Computed values

| Crystal | Space group | Case | Theory | Remark | Result |
|---|---|---|---|---|---|
| Ba₄Cu₂Sc₂O₉ | Fmmm, no. 69 | - | GW (G0W0@r²SCAN) | - | Z factor at the valence band edge 0.66; QP weight at the CBM 0.68 |
| Rb2PtCl6 | Fm-3m | Ni on Pt's site | r²SCAN+rVV10 with HSE06 band edges | further charges may be stable | emission bandwidth at 300 K for hole capture by a center of charge -1 0.45 eV |
| ScPSe2S2 | P-1 | at 300 K | r²SCAN+rVV10 | - | κL,a 3.4 W m⁻¹ K⁻¹; lattice thermal conductivity κl in the b direction 2.4 W m⁻¹ K⁻¹; lattice thermal conductivity along [001] 0.84 W m⁻¹ K⁻¹ |
| Ti₃CBi | Cmcm, no. 63 | - | r²SCAN+rVV10 | - | magnetic moment 0.00 μB per atom |